DFT results

formula  space group  case  theory  remark  result  experimental value
La2Ni3  Cmcm  -  r2SCAN  -  average La Bader charge 1.28 e; average Ni Bader charge -0.85 e  -
melt-quenched amorphous 42.9Al2O3-57.1TiO2 (mol%)  -  -  r2SCAN+rVV10  a learned potential made the glass  clamped-ion relative permittivity 3.90; ε_s 15.6  -
Ta8Rh  I4/mmm  -  r2SCAN  -  bulk modulus K 216 GPa  -
monoclinic C14H12Cl4Sn  C2/c  -  r2SCAN+rVV10  -  effective electron mass in the b direction 2.4 m₀; conduction-band effective mass at 8° from the c axis 3.2 m₀; electron effective mass m* along a direction tilted 8° from the reciprocal axis a* 9.0 m₀  -
monoclinic Sr2ZnGeN (010) surface  P2_1/m  7.5 Å film  HSE06  doubtful: it includes the strain energy of another functional's geometry  surface energy per unit area 0.91 J/m²  -
rhombohedral La6BiO12  R-3  -  r2SCAN  -  average volume per atom 16.6 Å^3/atom  -
monoclinic Cu(IO3)2·2H2O  P2_1/c  -  r2SCAN+rVV10 shifted to the HSE06 gap  -  lowest photon energy with direct absorption coefficient α_dir ≥ 1 μm⁻¹ 4.13 eV; calculated absorption onset energy minus bandgap 0.09 eV; lowest photon energy with direct absorption coefficient α_dir ≥ 10 μm⁻¹ 5.90 eV; linear absorption coefficient (direct transitions, 589 nm) 0.00 per μm; limiting efficiency of a 0.5-micrometre-thick solar cell based on the direct absorption spectrum 0.0 %  -
L10 CoNi (101) surface  P4/mmm  -  r2SCAN  -  surface energy per unit area 2.28 J/m²  -
Pb on diamond(110)  -  -  r2SCAN with HSE06 band edges  this method failed its lab check  n-SBH 4.02 eV; p-SBH 1.28 eV  Pb on C (diamond): Schottky barrier for holes 0.8 eV ((001) face, hydrogen-terminated surface, I-V)
monoclinic EuCu2Sn2  C2/m  -  r2SCAN  -  N(E_F) with SOC 0.81 per eV per atom  -
Zr2Rh3Ga9  Cmcm  -  r2SCAN  -  D(E_F) 0.18 per eV per atom  -
tetragonal PdAl4Si  P4/mmm  -  SCAN+rVV10  -  electronic DOS in a window of about ±0.2 eV centered on the Fermi energy 0.302 states/eV per atom  -
anticotunnite Li2O  -  -  r2SCAN  -  hole effective mass along [100] 1.3 m₀; m_h* (∥ b) 2.3 m₀; m_h* (∥ c) 4.2 m₀  -
cubic SrReF6  Fm-3m  -  HSE06  -  calculated direct band gap 4.19 eV  -
a-Hf0.5Nb0.5O1.64N0.41 deposited on GaN  -  -  r2SCAN with hybrid band edges  a learned potential made the glass  VBO (GaN relative to Hf0.5Nb0.5O1.64N0.41) 0.237 eV  -
orthorhombic FePd2  Immm  -  r2SCAN  -  reflectance at a wavelength of 450 nm 64 %; reflectance at a wavelength of 550 nm 66 %; reflectance at a wavelength of 633 nm 64 %; reflectance at a wavelength of 650 nm 64 %  -
monoclinic C16H16N2  P2_1/c  -  r2SCAN+rVV10 shifted to the HSE06 gap  -  refractive index at 589 nm at 37° to the c axis 1.64; n (E ∥ b, λ = 589 nm) 1.95; index of refraction at 50° to the a-axis for a wavelength of 589 nm 2.44  -
trigonal SrMg2N2 (10-10) surface  P-3m1  terminated by a half-occupied layer of Sr, with MgN beneath  r2SCAN  -  surface relaxation Δz of the outer Sr atoms (relative to the slab center, outward positive) 0.01 Å  -
monoclinic Rb2GeSe3  C2/m  -  r2SCAN+rVV10 shifted to the HSE06 gap  -  n (E ∥ b, λ = 589 nm) 2.11; index of refraction at 19° to the a-axis for a wavelength of 589 nm 2.23; refractive index at 589 nm at 15° to the c axis 2.24  -
Mo4Co2C  Fd-3m  -  r2SCAN  -  4d orbital population per Mo atom (occupied states) 5.2; occupied Mo 4d band centre relative to E_F -3.11 eV; 3d orbital population per Co atom (occupied states) 7.8; occupied Co 3d band centre relative to E_F -2.37 eV; 2p orbital population per C atom (occupied states) 3.2; occupied C 2p band centre relative to E_F -5.21 eV  -
tetragonal CuRhPt2Al4  P4mm  -  HSE06  -  average volume per atom 13.8 Å^3/atom  -
orthorhombic Pu2ClF6  Immm  -  r2SCAN  -  calculated SOC-corrected band gap 0.06 eV  -
tetragonal LiGeBO4  I-4  N-for-O substitution (N_O), in the growth that favours it most  r2SCAN with HSE06 band edges  -  E_f(q = +3, E_F = E_VBM) 0.40 eV; E_f(q = +2, E_F = E_VBM) 0.70 eV; E_f(q = +1, E_F = E_VBM) 1.54 eV; E_f(q = 0, E_F = E_VBM) 2.92 eV; E_f(q = -1, E_F = E_VBM) 6.46 eV  -
tetragonal ordered Mg0.5Zn0.5O (100) surface  P-4m2  8.1 Å film  HISS  -  conduction band minimum below the vacuum level 2.72 eV  -